Computed values

crystal, space group, case, functional, remark, surface energy [J/m²]
Sc₅Si₂Te, I4/mcm, "(001) surface plane, terminated by half a layer of Te over 2 Sc", r2SCAN, -, 0.77
CaAgSb, P6₃mc, "(112̄0) surface plane, terminated by CaAgSb over CaAgSb", r²SCAN+rVV10, -, 0.95
cubic LiI, -, (110) surface plane, r2SCAN, -, 0.17
Ni₇O₈, Fm3̄m, (210) surface plane, r2SCAN, may be polar, 1.69
ordered In₀.₅Al₀.₅S, P3m1, (101̄3) surface plane, r²SCAN+rVV10, may be polar, 0.31
Ca₅Pb₃, P6₃/mcm, "(101̄1) surface plane, film 7.8 angstroms in thickness", PET-OMat-S (machine-learned potential), -, 0.56
MgPb2SnSe4, C2/m, "(010) surface, 8.3 Å film", PBEsol, -, 0.37
Tm(OH)₂Cl, P2₁/m, "(101̄) surface plane, terminated by O over H", r²SCAN+rVV10, -, 0.65
NdCoSi₃, I4mm, "(100) surface plane, film 8.1 angstroms in thickness", MACE-MPA-0 (machine-learned potential), -, 1.34
double perovskite Sr₂CoNbO₆, Fm3̄m, "(110) surface plane, spin-unpolarized", r2SCAN, -, 1.68
C15 YRh₂, -, (111) surface plane, r2SCAN, -, 1.95
high-pressure UO₃, -, (100) surface plane, r2SCAN, -, 0.65